HfOSe [P213, No. 198] | r2SCAN+rVV10 | net moment 0.00 μB/formula unit